When Li3CeAs2 in P-3m1, no. 164 is calculated with HSE06 hybrid DFT, the calculated smallest direct gap is 1.37 eV. When conduction-band electrons in SrBi6O4(PO4)4 in P-1, no. 2 is calculated with r2SCAN + SOC, the Seebeck coefficient (1e+18 cm⁻³ doping, 300 K) is -681 uV/K, the Seebeck coefficient (1e+19 cm⁻³ doping, 300 K) is -482 uV/K, the Seebeck coefficient (1e+20 cm⁻³ doping, 300 K) is -285 uV/K and the Seebeck coefficient (1e+21 cm⁻³ doping, 300 K) is -95 uV/K. We ran r2SCAN meta-GGA on InTi2S4 in Fd-3m, no. 227 and found that its volume per atom is 21 Å3/atom. We ran r2SCAN+rVV10 on Sb3SeI7 in P3m1, no. 156 and found that its exfoliation energy normalised by in-plane area is 13.6 meV/Å², its E_exfoliation is 76 meV/atom and its vacuum level shift ΔE_vac across the layer is 0.08 eV. When C14H18Cl2N2O2 in P-1 is calculated with HSE06 hybrid DFT, the calculated electronic band gap is 3.8 eV. We ran r2SCAN meta-GGA on SrSc2(SeO3)4 in P-1, no. 2 and found that its Se–O nearest-neighbor distance is 1.68 Å, its Sc–O nearest-neighbor distance is 2.05 Å and its Sr–O nearest-neighbor distance is 2.54 Å. We ran r2SCAN+rVV10 on La6Sb3AsS2 in C2/m, no. 12 and found that its absolute value of eQV_zz/h at the sulfur nucleus is 1.78 MHz and its highest NQR transition frequency for S is 0.910 MHz. We ran r2SCAN with HSE06 band edges on F-site O in ZnPdF6 in R-3, no. 148 (remark: further charges may be stable) and found that its charge-state transition level (+/0) referenced to the VBM is 1.23 eV and its charge-state transition level (+/0) under the CBM is 2.64 eV.